DFT results

orthorhombic Ba2Pd3Zn (space group Pmm2, no. 25) / r2SCAN / energy above the convex hull 80 meV atom⁻¹ / E_coh 3.52 eV/atom / density of states at the Fermi level 0.40 per eV per atom / bare Sommerfeld coefficient 5.70 mJ/(mol K²) / mass per unit volume 6.96 g/cc
orthorhombic FeNiCu (space group Imm2, no. 44) / r2SCAN / energy above the convex hull 69 meV atom⁻¹ / E_coh 4.40 eV/atom / density of states at the Fermi level 0.48 per eV per atom / bare Sommerfeld coefficient 3.42 mJ/(mol K²) / mass per unit volume 8.74 g/cc
monoclinic MgPd6Ag3 (space group P2_1/m, no. 11) / r2SCAN / energy above the convex hull 21 meV atom⁻¹ / E_coh 3.71 eV/atom / density of states at the Fermi level 0.49 per eV per atom / bare Sommerfeld coefficient 11.6 mJ/(mol K²) / mass per unit volume 10.44 g/cc
cubic TbCu4Ag (space group F-43m, no. 216) / r2SCAN / energy above the convex hull 0.0 meV atom⁻¹ / density of states at the Fermi level 0.54 per eV per atom / bare Sommerfeld coefficient 7.62 mJ/(mol K²) / mass per unit volume 9.74 g/cc